Computed values

Ti2W intermetallic (space group P-3m1) | r²SCAN | wavelength of the reflectance dip 480 nm | dip reflectance 45 %
Nd2Te5 (neodymium telluride) (space group Cmcm) | r2SCAN+rVV10 | wavelength of the reflectance dip 540 nm | dip reflectance 24 %
Re2SbO6 (space group C2/c) | r²SCAN | wavelength of the reflectance dip 510 nm | dip reflectance 20 %
LaZn2GaGe (lanthanum zinc gallium germanide) (space group P4/nmm) | r²SCAN | wavelength of the reflectance dip 490 nm | dip reflectance 55 %
TaRh3 intermetallic (space group R-3m) | r²SCAN | wavelength of the reflectance dip 650 nm | dip reflectance 52 %
MoBe12 intermetallic (space group I4/mmm) | r²SCAN | wavelength of the reflectance dip 520 nm | dip reflectance 36 %
Sc2PtAlS (space group P4/nmm) | r²SCAN | wavelength of the reflectance dip 550 nm | dip reflectance 39 %
Ni3Ge2S2 (space group R-3m) | r²SCAN | wavelength of the reflectance dip 460 nm | dip reflectance 46 %
V4FeRh intermetallic (space group P4/mmm) | r²SCAN | wavelength of the reflectance dip 400 nm | dip reflectance 57 %
Ca2Sn2Bi (space group P4/mbm) | r2SCAN+rVV10 | wavelength of the reflectance dip 420 nm | dip reflectance 50 %
Sc2Ir2Ga3 intermetallic (space group C2/m) | r²SCAN | wavelength of the reflectance dip 520 nm | dip reflectance 43 %
SrIrAl6 intermetallic (space group P4/mmm) | r²SCAN | wavelength of the reflectance dip 580 nm | dip reflectance 45 %